Q: What does DFT-HSE06 give for V2IBr3 (C2/m)?
A: The computed Eg (monolayer) is 3.92 eV.

Q: What does r2SCAN+rVV10 give for Li2IBr·2H2O (Pmm2)?
A: The computed Eg (monolayer) is 3.37 eV.

Q: What does DFT-HSE06 give for Ca₂Bi₂Se₅ (P3̄m1)?
A: The computed Eg (monolayer) is 2.00 eV.

Q: What does r2SCAN+rVV10 give for Nb₃SeI₇ (P3m1)?
A: The computed Eg (monolayer) is 0.79 eV.

Task: estimate the r2SCAN+rVV10 result for C₁₇H₁₇NO₄Zn (C2).
Answer: computed Eg (monolayer) 4.07 eV

Task: estimate the DFT-HSE06 result for BiTaF₈ (P2₁/m).
Answer: computed Eg (monolayer) 6.69 eV

Q: What does DFT-HSE06 give for AuTiF6 (C2/m)?
A: The computed Eg (monolayer) is 3.00 eV.

Q: What does DFT-HSE06 give for C₁₄H₁₆N₂O₈Zn (P1̄)?
A: The computed Eg (monolayer) is 2.89 eV.